{"compound": "FeIr3", "space_group": "Pmmn", "method": "r²SCAN", "Fe 3d partial density of states at the Fermi level per eV per Fe atom": 0.52, "Ir 5d partial density of states at the Fermi level per eV per Ir atom": 0.67}
{"compound": "Ca6Au3Ge5", "space_group": "Cm", "method": "r²SCAN", "Ca 3d partial density of states at the Fermi level per eV per Ca atom": 0.29, "Au 5d partial density of states at the Fermi level per eV per Au atom": 0.096, "Ge 4s partial density of states at the Fermi level per eV per Ge atom": 0.012, "Ge 4p partial density of states at the Fermi level per eV per Ge atom": 0.42}
{"compound": "PrRuSi (praseodymium ruthenium silicide)", "space_group": "P4/nmm, no. 129", "method": "r²SCAN", "Pr 5d partial density of states at the Fermi level per eV per Pr atom": 1.04, "Ru 4d partial density of states at the Fermi level per eV per Ru atom": 0.47, "Si 3p partial density of states at the Fermi level per eV per Si atom": 0.24}
{"compound": "Ba2Au6InAl", "space_group": "C2/m", "method": "r²SCAN", "Ba 5d partial density of states at the Fermi level per eV per Ba atom": 0.46, "Au 5d partial density of states at the Fermi level per eV per Au atom": 0.061, "In 5s partial density of states at the Fermi level per eV per In atom": 0.055, "In 5p partial density of states at the Fermi level per eV per In atom": 0.61, "Al 3p partial density of states at the Fermi level per eV per Al atom": 0.53}
{"compound": "LaMgGa3", "space_group": "I-4m2", "method": "r²SCAN", "La 5d partial density of states at the Fermi level per eV per La atom": 0.88, "La 4f partial density of states at the Fermi level per eV per La atom": 0.16, "Ga 4s partial density of states at the Fermi level per eV per Ga atom": 0.11, "Ga 4p partial density of states at the Fermi level per eV per Ga atom": 0.25}
{"compound": "intermetallic Co4Ni7Pt", "space_group": "P-1, no. 2", "method": "r²SCAN", "Co 3d partial density of states at the Fermi level per eV per Co atom": 0.77, "Ni 3d partial density of states at the Fermi level per eV per Ni atom": 0.77, "Pt 5d partial density of states at the Fermi level per eV per Pt atom": 0.45}
{"compound": "Pd2Te (palladium telluride)", "space_group": "Pnma, no. 62", "method": "r²SCAN", "Pd 4d partial density of states at the Fermi level per eV per Pd atom": 0.37, "Te 5s partial density of states at the Fermi level per eV per Te atom": 0.054, "Te 5p partial density of states at the Fermi level per eV per Te atom": 0.54}
{"compound": "intermetallic La3Co4Al4", "space_group": "I-43m, no. 217", "method": "r²SCAN", "La 5d partial density of states at the Fermi level per eV per La atom": 0.63, "La 4f partial density of states at the Fermi level per eV per La atom": 0.094, "Co 3d partial density of states at the Fermi level per eV per Co atom": 0.79, "Al 3p partial density of states at the Fermi level per eV per Al atom": 0.43}
{"compound": "EuKS4Si", "space_group": "P2_1/m, no. 11", "method": "r²SCAN", "Eu 5d partial density of states at the Fermi level per eV per Eu atom": 0.068, "Eu 4f partial density of states at the Fermi level per eV per Eu atom": 2.79, "Si 3p partial density of states at the Fermi level per eV per Si atom": 0.008, "S 3p partial density of states at the Fermi level per eV per S atom": 0.37}
{"compound": "CaNb4O8 (calcium niobium oxide)", "space_group": "Cm, no. 8", "method": "r²SCAN", "Ca 3d partial density of states at the Fermi level per eV per Ca atom": 0.049, "Nb 4d partial density of states at the Fermi level per eV per Nb atom": 0.56, "O 2p partial density of states at the Fermi level per eV per O atom": 0.054}
{"compound": "MgAu8Zn2", "space_group": "C2/m", "method": "r²SCAN", "Au 5d partial density of states at the Fermi level per eV per Au atom": 0.057, "Zn 3d partial density of states at the Fermi level per eV per Zn atom": 0.005}
{"compound": "intermetallic RhAuAl2", "space_group": "Amm2, no. 38", "method": "r²SCAN", "Rh 4d partial density of states at the Fermi level per eV per Rh atom": 0.51, "Au 5d partial density of states at the Fermi level per eV per Au atom": 0.092, "Al 3p partial density of states at the Fermi level per eV per Al atom": 0.25}